Computed values

Crystal, Symmetry, Case, Theory, Remark, Result
HfPd6Ag, P4/mmm, -, r²SCAN, -, mean atomic volume 15.7 A^3/atom
Cs2CeNdS4, P-3m1, -, r2SCAN+rVV10, -, mean Cs Bader volume 36.8 Å³; mean Ce Bader volume 20.7 Å³; mean Nd Bader volume 19.6 Å³; mean S Bader volume 33.7 Å³
Zr3Al3C5(0001)/Ge2ON2(100), -, -, r2SCAN+rVV10 with HSE06 band edges, this method failed a lab check: a barrier's change between two metals on one substrate, n-type Schottky barrier 2.11 eV; p-type Schottky barrier 2.35 eV
Ti2ZnNi3Al2, P-4m2, -, HSE, -, calculated band gap 0.00 eV
Ti3IrTe6, R-3, -, r²SCAN, -, largest spin magnetic moment in an atom-centered sphere 0.56 Bohr magnetons
Bi2Se2S, R3m, -, sX-LDA, -, calculated minimum direct energy gap 0.715 eV; hole effective mass mh* harmonically averaged over directions 0.290 m_e
(010) Y3Pd2Si3 surface, Cmcm, -, r²SCAN, -, work function φ 3.27 eV
RuB2 on AlN(10-10), -, -, r²SCAN, -, interfacial energy 2.54 J/m²
ZnTe(111)B/Bi2Te3(0001) stack, -, -, r2SCAN+rVV10, -, separation work 0.341 J/m²; shortest interatomic distance across the interface 2.72 angstrom; interfacial dipole energy 1.42 eV
LiC5H3O2N4·2H2O, P1, -, r2SCAN+rVV10 and r2SCAN, -, wavenumber of the most intense infrared band 3259 1/cm; infrared intensity IIR of the strongest IR-active phonon 4617 km/mol; sum of IR intensities 20226 km/mol; wavenumber of the highest-lying longitudinal polar phonon 3477 1/cm
LaZrPd2Ge2, P-3m1, at the lattice parameters of LaZrNi2Ge2, r²SCAN, -, frequency of the lowest Γ-point optical mode (negative values denote imaginary frequencies) -89.25 1/cm
Tm2MoO6, C2/c, -, r²SCAN, -, enthalpy of formation -3.27 eV per atom
CdGaBiSe, R3m, -, PET-OMat-S (machine-learned potential), -, mean atomic volume 32.0 A^3/atom
K2ThTeO6, Fm-3m, at 600 K, r²SCAN, -, median mean free path Λ of thermal energy carriers 9.1 nm; median group velocity of heat-carrying phonons 3.0 km/s; median heat-carrier lifetime 3.2 ps
low-temperature La2WO6, -, n-type carriers, HSE, "The electrons are so heavy that they may hop rather than move in bands, which the calculation assumes", Seebeck coefficient at room temperature and a carrier concentration of 1e+18 cm⁻³ -711 μV K⁻¹; Seebeck coefficient at room temperature and a carrier concentration of 1e+19 cm⁻³ -513 μV K⁻¹; Seebeck coefficient at room temperature and a carrier concentration of 1e+20 cm⁻³ -314 μV K⁻¹; Seebeck coefficient at room temperature and a carrier concentration of 1e+21 cm⁻³ -114 μV K⁻¹
BaRuZn2In, P4/mmm, -, r²SCAN, -, plasma frequency 3.77 eV; root mean square (RMS) electron velocity on the Fermi surface 6.09 ×10⁵ m/s; bulk resistivity × electron mean free path 23.5 ×10⁻¹⁶ Ω m²; min. plasma freq. 3.57 eV; ħω_p (max) 4.14 eV; electrical resistivity times electron mean free path (ρ·λ) for transport along the best axis 18.9 ×10⁻¹⁶ Ω m²